{"compound": "La4Bi2AsS", "space_group": "Imma", "method": "r2SCAN+rVV10", "real part of the relative permittivity at 633 nm": 7.7, "imaginary dielectric function ε_2(633 nm)": 7.3}
{"compound": "BaCaLa₂Ni", "space_group": "No. 123", "method": "r2SCAN meta-GGA", "interband contribution to ε_2 at 0.5 eV": 60, "interband contribution to ε_2 at 0.75 eV": 44, "interband contribution to ε_2 at 1 eV": 31, "interband contribution to ε_2 at 1.25 eV": 22, "interband contribution to ε_2 at 1.5 eV": 20, "interband contribution to ε_2 at 2 eV": 16}
{"compound": "TiCrB₃", "space_group": "No. 63", "method": "r2SCAN meta-GGA", "Bader partial charge averaged over Ti sites [e]": 1.54, "Bader partial charge averaged over Cr sites [e]": 0.88, "Bader partial charge averaged over B sites [e]": -0.81}
{"compound": "Ta₅WMn₄", "space_group": "No. 123", "method": "r2SCAN meta-GGA", "mean Bader basin volume V_Bader of Ta [Å3]": 14.6, "mean Bader basin volume V_Bader of W [Å3]": 18.2, "mean Bader basin volume V_Bader of Mn [Å3]": 14.0}